Computed values

Ni(111)/LaInO3(100) stack; r2SCAN+rVV10; metal–substrate distance 1.69 Å
Re(0001)/baddeleyite-type ZrO2(001) stack; r2SCAN+rVV10; metal–substrate distance 1.40 Å
Ag(001) on CaMoO4(001) (scheelite structure); r2SCAN+rVV10; metal–substrate distance 2.38 Å
Cr(110) on ZnF2(110) (rutile structure); r2SCAN+rVV10; metal–substrate distance 1.56 Å
Au(001) on Si3N4(10−10) (β-silicon nitride structure); r2SCAN+rVV10; metal–substrate distance 2.03 Å
Pt(111)/corundum-type In2O3(0001) stack; r2SCAN+rVV10; metal–substrate distance 2.23 Å
Rh(001)/tetragonal zirconia-type ZrO2(101) stack; r2SCAN+rVV10; metal–substrate distance 1.62 Å
Ru(0001)/MgF2(101) stack; r2SCAN+rVV10; metal–substrate distance 2.21 Å